DFT results

Within r²SCAN, SrGa2SnO6 (space group R-3) is found to have a low-frequency dielectric constant of 10.2.
Y5GeSi2 (space group I4/mcm) was studied in r²SCAN, where its density equals 4.86 g/cc.
Within r2SCAN+rVV10, Sr5Se4S (space group I4/mmm) (at 300 K) is found to have a cubic force at classical thermal amplitudes (% of harmonic) of 17, a four-phonon percentage of the total scattering rate of heat-carrying phonons of 13 and a tunnelling contribution as a percentage of thermal conductivity of 3.
Within HSE06 + spin-orbit coupling, holes in Sr2Ca3Sb4 (space group P21/c) is found to have a maximum S²σ/τ at room temperature for abs(S) ≥ 100 μV/K of 8.1 ×10¹⁰ W/(m K² s).
Within HSE06, Mg2CdTi3Ru3Ir3 (space group Imm2) is found to have a calculated band gap E_g of 0.00 eV.
Within HSE06 + spin-orbit coupling, holes in CsNbF6 (space group R-3) (remark: The holes are so heavy that they may hop rather than move in bands, which the calculation assumes) is found to have a Seebeck coefficient at 600 K and a carrier concentration of 1e+18 cm⁻³ of 906 uV/K, a Seebeck coefficient at 600 K and a carrier concentration of 1e+19 cm⁻³ of 708 uV/K, a Seebeck coefficient at 600 K and a carrier concentration of 1e+20 cm⁻³ of 509 uV/K and a Seebeck coefficient at 600 K and a carrier concentration of 1e+21 cm⁻³ of 311 uV/K.
Within r2SCAN + spin-orbit coupling, holes in InGa2AlS6 (space group C2/c) is found to have a Seebeck coefficient at 900 K and a carrier concentration of 1e+18 cm⁻³ of 764 uV/K, a Seebeck coefficient at 900 K and a carrier concentration of 1e+19 cm⁻³ of 566 uV/K, a Seebeck coefficient at 900 K and a carrier concentration of 1e+20 cm⁻³ of 367 uV/K and a Seebeck coefficient at 900 K and a carrier concentration of 1e+21 cm⁻³ of 168 uV/K.
Ba3NiO4 (space group R-3c) (-2.4% uniaxial strain along [11-20]) was studied in MACE-MPA-0+D3(BJ) (machine-learned potential), where its lowest q = 0 optical phonon frequency ν_opt (minus sign if imaginary) equals 40.65 cm⁻¹.
Li4Ti5O12 (space group C2/c) was studied in r2SCAN+U, where its density equals 3.49 g/cc and its signed distance to the hull of all other phases (positive above) equals 6 meV/atom. Experiment gives Li4Ti5O12 (spinel, Fd-3m) a density of 3.5 g/cm³ (theoretical (X-ray) density).
Li2AgOsCl8 (space group P-1) was studied in HSE06, where its calculated band gap E_g equals 0.75 eV.
Within G0W0 from r2SCAN, LuTe (space group P63/mmc) is found to have a hot-electron lifetime at 2 eV (G0W0) of 3.4 fs, a G0W0 electron inelastic scattering length at 2 eV of 1.8 nm and a G0W0 electron inelastic scattering length at 5 eV of 0.5 nm.
Within r2SCAN+rVV10, MnCrS4 (space group P2/m) is found to have a DOS at the Fermi level of 0.35 per eV per atom.